Cu2 Hg1 In2 S2 Se3 (space group Cm, no. 8) by PET-OMAD-S (machine-learned potential) => lowest zone-center optical phonon frequency (negative if imaginary) 24.21 cm-1
CaSb2S3O (space group Cm) by DFT (LDA) => lowest zone-center optical phonon frequency (negative if imaginary) -55.88 cm-1
ordered Ta0.5Nb0.5W0.5Mo0.5 (space group I4/mmm, no. 139) by MACE-MPA-0 (machine-learned potential) => lowest zone-center optical phonon frequency (negative if imaginary) 119.7 cm-1
Ca1 Cl1 I1 (space group C2/m, no. 12), ε_[001] = +3%, uniaxial by PBEsol+D3 => lowest zone-center optical phonon frequency (negative if imaginary) 34.56 cm-1
Au2AgPd3In2 (space group C222) by DFT (r2SCAN) => lowest zone-center optical phonon frequency (negative if imaginary) 45.62 cm-1
Mn1 Ni1 O2 (space group Cmmm, no. 65) by rigid-ion Morse (force field) (remark: doubtful) => lowest zone-center optical phonon frequency (negative if imaginary) 129.8 cm-1
Mo1 Nb3 Ru2 (space group Cmmm, no. 65), (001) in-plane biaxial strain of +1.5%, no out-of-plane cell relaxation by DFT (PBEsol) => lowest zone-center optical phonon frequency (negative if imaginary) 111.6 cm-1
SrAl2S4 (space group I422), -0.8% biaxial strain in the (110) plane by DFT (r2SCAN) => lowest zone-center optical phonon frequency (negative if imaginary) 63.19 cm-1, orientationally averaged electronic relative permittivity εr,∞ 4.252, polarization-averaged long-wavelength refractive index 2.062
Mg1 Te4 V2 (space group C2/m, no. 12) by DFT (PBEsol) => lowest zone-center optical phonon frequency (negative if imaginary) 78.95 cm-1
MoCu3 (space group Fm-3m) by hybrid DFT (HSE06) => lowest zone-center optical phonon frequency (negative if imaginary) 174.4 cm-1
Y2PdSn (space group Amm2) by MACE-MPA-0 (machine-learned potential) => lowest zone-center optical phonon frequency (negative if imaginary) 71.13 cm-1
Ag1 Cd3 La2 (space group P-6m2, no. 187) by PET-OMAD-S (machine-learned potential) => lowest zone-center optical phonon frequency (negative if imaginary) 54.32 cm-1
Ta4 W1 (space group R-3m, no. 166) by HSE03 => lowest zone-center optical phonon frequency (negative if imaginary) 128.4 cm-1
Hf4 N1 O1 (space group Cmmm, no. 65) by SevenNet-0 (machine-learned potential) => lowest zone-center optical phonon frequency (negative if imaginary) -43.66 cm-1
H3 I1 Si1 (space group Pmn2_1, no. 31) by rVV10 => lowest zone-center optical phonon frequency (negative if imaginary) 32.23 cm-1
As1 V3 (space group Pm-3n, no. 223), lattice fixed to that of V3P by SevenNet-0 (machine-learned potential) => lowest zone-center optical phonon frequency (negative if imaginary) 137.5 cm-1
ordered BaHf0.5Zr0.5N2 (space group I-4, no. 82) by DFT (r2SCAN) => lowest zone-center optical phonon frequency (negative if imaginary) 92.22 cm-1, orientationally averaged electronic relative permittivity εr,∞ 6.047, polarization-averaged long-wavelength refractive index 2.459, linear birefringence (e-ray index minus o-ray index) -0.115
Cu2CdIn2Se5 (space group Cm) by DFT (PBEsol) => lowest zone-center optical phonon frequency (negative if imaginary) 35.80 cm-1
Co3 Fe2 Mn1 (space group P4/mmm, no. 123), (110) in-plane biaxial strain of +2.4%, no out-of-plane cell relaxation by DFT (r2SCAN) => lowest zone-center optical phonon frequency (negative if imaginary) 141.1 cm-1
Ti4ZrN4 (space group I4/m), on the lattice of Hf4ZrN4 by DFT (PBEsol) => lowest zone-center optical phonon frequency (negative if imaginary) 154.8 cm-1
Al2 Pt1 Ti1 (space group P2_1/m, no. 11) by PET-OMat-S (machine-learned potential) => lowest zone-center optical phonon frequency (negative if imaginary) 77.10 cm-1
Hf2AlN MAX phase (space group P63/mmc) by DFT (PBEsol) => lowest zone-center optical phonon frequency (negative if imaginary) 58.62 cm-1
LaAgAs (space group P63/mmc) by hybrid DFT (HSE06) => lowest zone-center optical phonon frequency (negative if imaginary) 55.97 cm-1
Pt5 Ta1 (space group C2/m, no. 12) by EAM (force field) => lowest zone-center optical phonon frequency (negative if imaginary) 69.09 cm-1